When Ca1 Hf2 O6 Sr1 (Imm2) is calculated with an optimally tuned hybrid (PBE-based, with a spin-orbit correction), the calculated excess of the least direct gap over the band gap, by the optimally tuned hybrid is 0.00 eV.